Formula	Symmetry	Method	Result	observed
Na2CaVO9P2	No. 62	r2SCAN+U	C_v(50 K) 33 J/(mol K); C_v(100 K) 110 J/(mol K); C_v(200 K) 206 J/(mol K); C_v(298 K) 258 J/(mol K); C_v(600 K) 330 J/(mol K); C_v(1000 K) 356 J/(mol K)	-
Pd2EuP2	No. 139	r2SCAN	hull distance 0.0 meV/atom; E_coh per atom 4.42 eV/atom; density of states at the Fermi energy 0.50 per eV per atom; unrenormalised electronic heat capacity coefficient 5.90 mJ/(mol K²); calculated density 8.28 g/cm³	-
Ca(BF4)3	P63/m	r2SCAN	hull distance 59 meV/atom; E_coh per atom 5.02 eV/atom; density of states at the Fermi energy 0.70 per eV per atom; unrenormalised electronic heat capacity coefficient 26.4 mJ/(mol K²); calculated density 2.49 g/cm³	-
Au9Zr	No. 12	r2SCAN	hull distance 23 meV/atom; E_coh per atom 3.86 eV/atom; density of states at the Fermi energy 0.35 per eV per atom; unrenormalised electronic heat capacity coefficient 8.2 mJ/(mol K²); calculated density 17.34 g/cm³; spin-orbit-corrected formation energy per atom -0.218 eV/atom	-
La12Co6Te	Im-3	r2SCAN+DMFT at 600 K with a fixed double counting	magnetic-ion contribution to the states at the poorer edge of the DMFT gap (0 if there is no gap or a wide band sets it) 0.00 %; electronic heat capacity coefficient by DMFT 68.6 mJ/(mol K²)	-
Hf3NbAg4Ge8	I4mm	PBEsol+DMFT	electronic specific heat coefficient 10.75 mJ/(mol K²)	-
Rh3Ti	No. 221	PBEsol+DMFT	electronic specific heat coefficient 9.352 mJ/(mol K²)	Sommerfeld coefficient = 11.4 mJ/(mol K²) (low-temperature specific heat)
WCo5Si4	No. 123	PBEsol+DMFT	electronic specific heat coefficient 35.20 mJ/(mol K²)	-
CoSe2 (cobalt diselenide)	No. 12	PBEsol+DMFT	electronic specific heat coefficient 2.901 mJ/(mol K²)	CoSe2 (phase not stated): Sommerfeld coefficient = 11.01 mJ/(mol K²) (polycrystal)
Mn2TaTi2	No. 63	r2SCAN	hull distance 22 meV/atom; E_coh per atom 4.84 eV/atom; density of states at the Fermi energy 0.54 per eV per atom; unrenormalised electronic heat capacity coefficient 6.35 mJ/(mol K²); calculated density 9.02 g/cm³; spin-orbit-corrected formation energy per atom -0.088 eV/atom	-
In5Zn3Ca2	No. 72	r2SCAN	hull distance 45 meV/atom; E_coh per atom 2.39 eV/atom; density of states at the Fermi energy 0.28 per eV per atom; unrenormalised electronic heat capacity coefficient 6.6 mJ/(mol K²); calculated density 6.02 g/cm³	-
SrBaSi2	No. 26	r2SCAN	hull distance 26 meV/atom; E_coh per atom 3.81 eV/atom; density of states at the Fermi energy 0.20 per eV per atom; unrenormalised electronic heat capacity coefficient 1.88 mJ/(mol K²); calculated density 3.95 g/cm³	-
Fe4Co	I4/mmm	r2SCAN	hull distance 0.0 meV/atom; E_coh per atom 4.79 eV/atom; density of states at the Fermi energy 0.41 per eV per atom; unrenormalised electronic heat capacity coefficient 4.85 mJ/(mol K²); calculated density 8.12 g/cm³	-
Ir5Fe	No. 10	r2SCAN	hull distance 17 meV/atom; E_coh per atom 6.78 eV/atom; density of states at the Fermi energy 0.77 per eV per atom; unrenormalised electronic heat capacity coefficient 10.86 mJ/(mol K²); calculated density 20.19 g/cm³; spin-orbit-corrected formation energy per atom -0.075 eV/atom	-
VMnTe4	No. 10	r2SCAN+rVV10	hull distance 40 meV/atom; E_coh per atom 3.51 eV/atom; density of states at the Fermi energy 0.37 per eV per atom; unrenormalised electronic heat capacity coefficient 5.28 mJ/(mol K²); calculated density 6.50 g/cm³; spin-orbit-corrected formation energy per atom -0.440 eV/atom	-
BaReH9 (barium rhenium hydride)	No. 194	r2SCAN	C_v(50 K) 34 J/(mol K); C_v(100 K) 55 J/(mol K); C_v(200 K) 84 J/(mol K); C_v(298 K) 110 J/(mol K); C_v(600 K) 177 J/(mol K); C_v(1000 K) 223 J/(mol K)	-